DFT results

* ZrSiO4 (#15): rigid-ion Morse (force field) volume of the unit cell (Z = 4) 238.4 Å³
* MnBrCl (#62): r2SCAN+U volume of the unit cell 301.2 Å³, number of formula units Z 4
* USbAs (P4/nmm): PBEsol volume of the unit cell 138.2 Å³, number of atoms in the cell 6, volume per atom 23.03 Å³
* cubic perovskite NaTaO3: SCAN+rVV10 volume of the unit cell (Z = 1) 60.80 Å³
* Ca2PbSe3 (#164): r²SCAN volume of the unit cell 164.7 Å³, number of formula units Z 1
* hcp Hf: LDA volume of the unit cell 41.83 Å³, number of atoms in the cell 2, volume per atom 20.92 Å³
* RhAl2 (#225): MS2 volume of the unit cell 197.9 Å³, number of atoms in the cell 12, volume per atom 16.49 Å³
* (C12H14N2)Br2 (#2): r2SCAN+rVV10 volume of the unit cell (30 atoms) 314.1 Å³
* AgCuHgPbSe4 (#82): PET-OMAD-S (machine-learned potential) volume of the unit cell 422.3 Å³, number of atoms in the cell 16, volume per atom 26.39 Å³
* ZnBiS2Cl (#12): r²SCAN volume of the unit cell 435.1 Å³, number of atoms in the cell 20
* Ag2CdSnSe4 (#121): rev-vdW-DF2 volume of the unit cell (Z = 2) 461.6 Å³
* Ti2TaMoSi4 (#25): PBE volume of the unit cell 121.1 Å³, number of formula units Z 1